Computed values

Lu2RuO6 in C2/c, monoclinic by HSE06 => cell volume (72 atoms) 879.1 Å³
Pt2FeCo in Imm2, orthorhombic by EAM (force field) (remark: doubtful: it relaxed to a cell whose proportions differ from the given one's by over 8%) => unit cell volume (Z = 2) 98.22 Å³